DFT results

SnAgLaSe3 in Cmcm by r2SCAN+rVV10 -> effective mass of electrons along the crystallographic b axis 0.35 m_e, electron effective mass me* along the a direction 0.47 m_e, electron effective mass me* along the c direction 1.3 m_e
BaGa2SiSe6 in P1 by r2SCAN+rVV10 -> electron effective mass m* along a direction tilted 18° from the reciprocal axis b* 0.21 m_e, effective mass mn* for electrons 24° away from [01−1] 1.1 m_e, electron effective mass at 5° from the a axis 1.7 m_e